Zr3Pt3ZnAl2 in Amm2, no. 38 / DFT (r2SCAN) / interband imaginary permittivity ε″ at 3 eV: 13 / interband imaginary permittivity ε″ at 5 eV: 11
CaTe2O5(100) in P21/c, no. 14 / DFT (r2SCAN) / surface IP: 6.97 eV
K8PaO6 in R-3 / r2SCAN+rVV10 / interband imaginary permittivity ε″ at 0.5 eV: 0.00 / interband imaginary permittivity ε″ at 0.75 eV: 0.00 / interband imaginary permittivity ε″ at 1 eV: 0.05 / interband imaginary permittivity ε″ at 1.25 eV: 0.22 / interband imaginary permittivity ε″ at 1.5 eV: 0.17 / interband imaginary permittivity ε″ at 2 eV: 0.35
Y4MgCr3O12 in P-1, no. 2 / r2SCAN+U / electron DOS effective mass: 2.9 m₀ / NC (300 K): 1.2e+20 cm^-3 / gap to the next-higher conduction band in the same spin channel: 2.61 eV / energy separation to the opposite-spin conduction band minimum: 1.57 eV / mh*: 6.9 m₀ / hole DOS mass mdh: 4.6 m₀